First-principles data

[AMSET without the carriers' screening of phonons (r2SCAN's bands fitted to HSE06's, with spin-orbit coupling)] KYTe2 (R-3m): relative contribution of polar optical phonons to electron scattering in the pure crystal at 600 K = 97 %, n-type power factor anisotropy at 600 K (AMSET, best-axis peak over worst-axis value at the same doping) = 3.3, n-type PF_max at 600 K (AMSET, best axis) = 14.0 μW/(cm K²), electrical conductivity at an electron concentration of 10¹⁹ cm⁻³ and 600 K (AMSET) = 18 S/cm, AMSET carrier mobility at an n-type doping level of 10¹⁹ cm⁻³ and T = 600 K = 11 cm² V⁻¹ s⁻¹